Computed values

* triclinic C₂₂H₃₆N₆NiO₂S₄ (space group P1̄, triclinic): r2SCAN+rVV10 C 2p electron count per atom (filled states) 2.7, VBM-referenced center of mass of the occupied C 2p partial DOS -6.36 eV, O 2p electron count per atom (filled states) 4.6, VBM-referenced center of mass of the occupied O 2p partial DOS -4.95 eV, S 3p electron count per atom (filled states) 4.3, VBM-referenced center of mass of the occupied S 3p partial DOS -3.43 eV
* trigonal In₂PtRh₃La₂ (space group P3m1, trigonal): r²SCAN La 5d electron count per atom (filled states) 2.0, normalized first moment of the occupied La 5d projected density of states about E_F -2.46 eV, La 4f electron count per atom (filled states) 0.2, normalized first moment of the occupied La 4f projected density of states about E_F -1.76 eV, Rh 4d electron count per atom (filled states) 8.5, normalized first moment of the occupied Rh 4d projected density of states about E_F -1.87 eV
* tetragonal Zr₃Co₂B₂N₃ (space group I4/mmm, tetragonal): r²SCAN Co 3d electron count per atom (filled states) 7.8, normalized first moment of the occupied Co 3d projected density of states about E_F -2.26 eV, Zr 4d electron count per atom (filled states) 2.5, normalized first moment of the occupied Zr 4d projected density of states about E_F -4.06 eV, B 2p electron count per atom (filled states) 2.4, normalized first moment of the occupied B 2p projected density of states about E_F -4.79 eV
* trigonal Ca₂TeBr₂ (space group P3̄m1, trigonal): r2SCAN+rVV10 Te 5s electron count per atom (filled states) 1.8, VBM-referenced center of mass of the occupied Te 5s partial DOS -9.79 eV, Te 5p electron count per atom (filled states) 5.4, VBM-referenced center of mass of the occupied Te 5p partial DOS -1.27 eV, Br 4p electron count per atom (filled states) 5.7, VBM-referenced center of mass of the occupied Br 4p partial DOS -2.84 eV
* Ba8BiSb3I4 (space group R-3m): r2SCAN+rVV10 Ba 5p electron count per atom (filled states) 6.0, VBM-referenced center of mass of the occupied Ba 5p partial DOS -13.33 eV, Bi 6s electron count per atom (filled states) 1.8, VBM-referenced center of mass of the occupied Bi 6s partial DOS -8.89 eV, Bi 6p electron count per atom (filled states) 5.0, VBM-referenced center of mass of the occupied Bi 6p partial DOS -0.38 eV
* Tl4CePu3O12 (space group C2/m): r2SCAN+U Ce 4f electron count per atom (filled states) 0.9, VBM-referenced center of mass of the occupied Ce 4f partial DOS -1.84 eV, Pu 6d electron count per atom (filled states) 1.7, VBM-referenced center of mass of the occupied Pu 6d partial DOS -3.85 eV, Pu 5f electron count per atom (filled states) 4.6, VBM-referenced center of mass of the occupied Pu 5f partial DOS -2.01 eV
* Ru3GaAl2 (space group Cmmm): r²SCAN Al 3p electron count per atom (filled states) 1.9, normalized first moment of the occupied Al 3p projected density of states about E_F -3.78 eV
* hexagonal RhFe₃Zr₂ (space group P6₃/mmc, hexagonal): r²SCAN Zr 4d electron count per atom (filled states) 3.1, normalized first moment of the occupied Zr 4d projected density of states about E_F -2.22 eV, Fe 3d electron count per atom (filled states) 6.7, normalized first moment of the occupied Fe 3d projected density of states about E_F -2.61 eV, Rh 4d electron count per atom (filled states) 8.3, normalized first moment of the occupied Rh 4d projected density of states about E_F -3.23 eV